* SrNi4O8 (R-3m, rhombohedral), start: r²SCAN: spin-polarised G₀W₀@r2SCAN (with r2SCAN+U's spin-orbit coupling added) conduction band edge spin splitting (r2SCAN+G0W0 with SOC) 0.00 eV, onset of unoccupied d states measured from the conduction band bottom (G0W0+SOC, r2SCAN starting point) 0.00 eV